Formula & Symmetry & Theory & Result \\
\hline
GeSi$_{2}$ & C2/m & r²SCAN & cell volume V 250.8 Å³; number of formula units Z 4; volume per atom 20.90 Å³ \\
Pb6Mg2TeSSe6 & I4mm & PBEsol & cell volume V 863.8 Å³; number of formula units Z 2; volume per atom 26.99 Å³ \\
Au2O6RuSc & #38 & r²SCAN & cell volume V 538.4 Å³; number of formula units Z 4 \\
zinc-blende tantalum monocarbide & - & PET-MAD-S 1.6 (machine-learned potential) & cell volume V (8 atoms) 111.8 Å³ \\
La$_{4}$Y$_{3}$ScSe$_{8}$ & R$\bar{3}$m & r²SCAN+rVV10 & cell volume V (hexagonal axes, 48 atoms) 1216 Å³ \\
KSrSnCl$_{5}$ & C2/c & r²SCAN+rVV10 & cell volume V 1042 Å³; number of atoms in the cell 32 \\
LaInCu2O4 & P2/m & PET-OMAD-S (machine-learned potential) & cell volume V (8 atoms) 125.2 Å³; volume per atom 15.66 Å³ \\
Fe$_{2}$NiB$_{2}$ & Cmmm & r²SCAN & cell volume V (10 atoms) 87.20 Å³ \\
Ga$_{5}$BAs$_{6}$ & P3m1 & GFN1-xTB (tight binding) & cell volume V (12 atoms) 265.9 Å³ \\
CuPtAl$_{2}$ & Pmmm & HSE06 & cell volume V (Z = 1) 55.33 Å³; volume per atom 13.83 Å³ \\
CaYPS & P4/mmm & SevenNet-0 (machine-learned potential) & cell volume V (4 atoms) 92.07 Å³; volume per atom 23.02 Å³ \\
Fr$_{2}$GeCl$_{4}$ & I4/mmm & rMS-RPBEl & cell volume V 540.4 Å³; number of atoms in the cell 14 \\
Ga$_{2}$In$_{8}$AsP$_{3}$Sb$_{6}$ & Pm & PBEsol & cell volume V 599.0 Å³; number of formula units Z 1 \\
FeNiGe$_{2}$O$_{6}$ & C2/c & PBE+U & cell volume V (40 atoms) 460.8 Å³ \\
Al4Mo6O15 & P1 & r²SCAN+U & cell volume V 282.2 Å³; number of formula units Z 1 \\
TiSn$_{3}$S$_{8}$ & P2/m & r²SCAN+rVV10 & cell volume V 267.6 Å³; number of formula units Z 1 \\
SnH & P$\bar{3}$m1 & r²SCAN+rVV10 & cell volume V (Z = 2) 91.86 Å³ \\
NiWMo$_{2}$ & Cmm2 & PET-OMAD-S (machine-learned potential) & cell volume V 113.8 Å³; number of formula units Z 2 \\
Cd$_{2}$SSe & P3m1 & PBEsol & cell volume V 106.0 Å³; number of formula units Z 1; volume per atom 26.49 Å³ \\
gallium bismuthide & R$\bar{3}$m & MACE-MPA-0 (machine-learned potential) & cell volume V (hexagonal axes, 6 atoms) 163.6 Å³; volume per atom 27.27 Å³ \\
Sr$_{2}$CaGa$_{6}$ & P6/mmm & r²SCAN & cell volume V (9 atoms) 223.3 Å³; volume per atom 24.81 Å³ \\
Co2(TeO3)F2 & Pnma & r²SCAN+U & cell volume V 402.9 Å³; number of formula units Z 4 \\
Sc$_{2}$VAsO$_{8}$ & Amm2 & PBEsol & cell volume V (Z = 2) 309.5 Å³ \\
RbCoO$_{2}$ & Ima2 & r²SCAN+rVV10 & cell volume V (Z = 4) 256.3 Å³ \\